DFT results

| Compound | Symmetry | Method | Remark | Maximum zone-center phonon frequency (no LO-TO splitting) [cm⁻¹] |
|---|---|---|---|---|
| Pb3CdSn2S6 | Amm2 | MACE-MPA-0 (machine-learned potential) | without LO-TO splitting | 239 |